r²SCAN+D3(BJ) run on Be4TeSe3 in Amm2 finished: unit cell volume = 304.6 Å³, number of formula units Z = 2
rigid-ion Morse (force field) run on ZrO2 in P42/nmc (remark: doubtful: this method may have relaxed the cell to another structure than the given one) finished: conventional cell volume = 66.05 Å³, number of atoms in the cell = 6
r²SCAN run on InMnNb6 in Pm-3 finished: unit cell volume = 139.4 Å³, number of atoms in the cell = 8
MS1 run on zinc-blende molybdenum mononitride finished: unit cell volume = 99.49 Å³, number of atoms in the cell = 8
PET-OMat-S (machine-learned potential) run on W4VGe3Si7 in Cm finished: unit cell volume = 421.4 Å³, number of atoms in the cell = 30
optB88-vdW run on GaTiBr6 in R-3 finished: unit-cell volume (hexagonal axes, Z = 3) = 653.1 Å³
r²SCAN run on AgNi4Ca in F-43m finished: unit cell volume = 333.4 Å³, number of formula units Z = 4
r²SCAN+rVV10 run on Pb2PdSe in R-3m finished: cell volume V (hexagonal axes) = 295.6 Å³, number of formula units Z = 3, volume per atom = 24.63 Å³
r²SCAN run on ScCsTe3O8 in P-1 finished: conventional cell volume (26 atoms) = 472.9 Å³
GGA-PBEsol run on MgKCl3 in R-3 finished: volume of the conventional unit cell (hexagonal axes, 30 atoms) = 790.2 Å³
r²SCAN run on Ca2ZnNAs in P21/m finished: volume of the unit cell (10 atoms) = 196.6 Å³
LDA run on MgZnO2 in P-4m2 finished: conventional cell volume (4 atoms) = 45.37 Å³